Simulation summary

a (010)-oriented PbCd3Se2Te2 surface (No. 38) (5.0 Å film) was studied in r²SCAN, where its E_surf equals 0.34 J/m^2.
InGa2F9 (No. 150) was studied in r²SCAN (remark: without LO-TO splitting), where its highest-frequency Γ mode without LO–TO splitting equals 650 cm⁻¹.
CaSn3Se4 (No. 6) was studied in r²SCAN+rVV10, where its average Bader charge of Ca equals 1.51 e, its average Bader charge of Sn equals 0.90 e and its average Bader charge of Se equals -1.05 e.
Within r²SCAN, Na3Ti2O2(PO4)2F (No. 42) is found to have an electron density-of-states effective mass of 6.9 mₑ, an effective density of states at the conduction band edge at room temperature of 4.5e+20 per cm³, an energy of the next conduction band above the lowest one of 0.02 eV, a hole effective mass m_p* of 3.5 mₑ, a hole density-of-states effective mass of 5.7 mₑ and a 300 K effective density of valence-band states N_V of 3.4e+20 per cm³.
Within r²SCAN, Sc2GaSi (No. 38) is found to have an incompressibility of 95 GPa.
Within GGA-PBEsol, Al2HfO5 (No. 15) is found to have a total (electronic + ionic) dielectric constant of 18.0.
LaThH4 (No. 141) was studied in the RPA on the volume (on r²SCAN's orbitals), where its volume in the random-phase approximation equals 13.99 Å³/atom.
MgPdAs (P4/nmm) was studied in r²SCAN, where its unscreened Drude plasma frequency ħω_p equals 4.38 eV, its unscreened plasma energy (minimum over polarisation directions) equals 4.26 eV, its energy of the lowest-lying plasmon equals 15.78 eV, its solar-weighted absorptance of an optically thick sample equals 51 %, its visible transmittance T_vis at a film thickness of 10 nm equals 67 % and its spectral width of the hyperbolic regime equals 0.00 eV.
Rb3Au7 (No. 65) was studied in HSE06 with spin–orbit coupling, where its intrinsic thermopower at room temperature equals -2 μV/K, its intrinsic thermopower at 600 K equals -2 μV/K and its intrinsic thermopower at 900 K equals -2 μV/K.
Within r²SCAN+rVV10, CsCdInI4 (P21/m) is found to have a n(Cs 5p) per atom summed over filled states of 6.0, a barycentre of the filled part of the Cs 5p band referenced to the valence band edge E_v of -8.04 eV, a n(Cd 4d) per atom summed over filled states of 10, a barycentre of the filled part of the Cd 4d band referenced to the valence band edge E_v of -8.28 eV, a n(In 5s) per atom summed over filled states of 2.0 and a barycentre of the filled part of the In 5s band referenced to the valence band edge E_v of -2.70 eV.
Ca3ZnGe5O14 (No. 150) was studied in r²SCAN shifted to the HSE06 gap, where its photon energy at which the direct absorption coefficient reaches 1 μm⁻¹ equals 5.15 eV, its calculated excess of the optical onset over the energy gap equals 0.62 eV, its photon energy at which the direct absorption coefficient reaches 10 μm⁻¹ equals 6.13 eV, its α_direct at λ = 589 nm equals 0.00 per μm and its ideal solar cell efficiency η (thickness L = 0.5 μm, direct absorption) equals 0.0 %.
Within r²SCAN, Sn(SeO3)2 (No. 205) is found to have a mean Bader basin volume V_Bader of Sn of 9.7 Å3, a mean Bader basin volume V_Bader of Se of 16.9 Å3 and a mean Bader basin volume V_Bader of O of 15.9 Å3.
Within r²SCAN, Mo3Al2Ge4 (No. 5) is found to have a reflectance at 450 nm of 51 %, a reflectance at 550 nm of 49 %, a reflectance at 633 nm of 49 % and a reflectance at 650 nm of 49 %.
Within r²SCAN, LaRh2SnP (No. 129) is found to have a total DOS at the Fermi energy calculated with SOC of 0.55 per eV per atom.
CrRuRh2 (I4/mmm) was studied in r²SCAN, where its CIE 1976 lightness equals 88, its CIE 1976 a* coordinate equals -1, its yellowness (b*) equals 4 and its CIELAB chroma C* equals 4.
Ca2Zn2Sn (No. 65) was studied in r²SCAN, where its resistivity × MFP, worst axis equals 36.4 ×10⁻¹⁶ Ω m².